## Pd6Zn5Sb (Cmmm)
DFT-r2SCAN results
energy above hull: 64 meV/atom
cohesive energy: 3.38 eV/atom
states at Fermi level: 0.36 per eV per atom
unenhanced Sommerfeld coefficient: 10.1 mJ/(mol K²)
density: 10.21 g/cm³
formation energy with spin-orbit coupling: -0.500 eV/atom

## Ca2FeO4 (I4/mmm)
r2SCAN+U results
energy above hull: 6 meV/atom
states at Fermi level: 0.09 per eV per atom
unenhanced Sommerfeld coefficient: 1.40 mJ/(mol K²)
density: 4.00 g/cm³

## tetragonal NbCuSi (niobium copper silicide) (P4/nmm)
DFT-r2SCAN results
energy above hull: 0.0 meV/atom
cohesive energy: 5.52 eV/atom
states at Fermi level: 0.15 per eV per atom
unenhanced Sommerfeld coefficient: 1.05 mJ/(mol K²)
density: 7.33 g/cm³

## Ca3Pd8Zn (R3m)
DFT-r2SCAN results
energy above hull: 82 meV/atom
cohesive energy: 3.95 eV/atom
states at Fermi level: 0.61 per eV per atom
unenhanced Sommerfeld coefficient: 17.3 mJ/(mol K²)
density: 7.90 g/cm³

## cubic BiNiTe (bismuth nickel telluride) (P2₁3)
DFT-r2SCAN results
energy above hull: 18 meV/atom
cohesive energy: 3.21 eV/atom
states at Fermi level: 0.55 per eV per atom
unenhanced Sommerfeld coefficient: 3.87 mJ/(mol K²)
density: 9.70 g/cm³
formation energy with spin-orbit coupling: -0.105 eV/atom

## Ba3PtIn (C2/m)
DFT-r2SCAN results
energy above hull: 75 meV/atom
cohesive energy: 3.43 eV/atom
states at Fermi level: 0.69 per eV per atom
unenhanced Sommerfeld coefficient: 8.15 mJ/(mol K²)
density: 5.56 g/cm³
formation energy with spin-orbit coupling: -0.561 eV/atom

## orthorhombic Y₃Pt₄Ge₄ (yttrium platinum germanide) (Immm)
DFT-r2SCAN results
energy above hull: 46 meV/atom
cohesive energy: 5.66 eV/atom
states at Fermi level: 0.34 per eV per atom
unenhanced Sommerfeld coefficient: 8.9 mJ/(mol K²)
density: 10.86 g/cm³
formation energy with spin-orbit coupling: -1.043 eV/atom

## rhombohedral SrLa₂Mg₉ intermetallic (R-3m)
DFT-r2SCAN results
energy above hull: 35 meV/atom
cohesive energy: 2.19 eV/atom
states at Fermi level: 0.79 per eV per atom
unenhanced Sommerfeld coefficient: 22.4 mJ/(mol K²)
density: 2.87 g/cm³